Computed values

We ran PBEsol on MnRe3Al2 (Amm2) (remark: doubtful: it relaxed to a cell whose proportions differ from the given one's by over 8%) and found that its volume of the conventional unit cell (12 atoms) is 161.7 Å³ and its volume per atom is 13.48 Å³.
We ran PBEsol on U3ReO12 (Im-3m) and found that its volume of the conventional unit cell is 531.9 Å³ and its number of formula units Z is 2.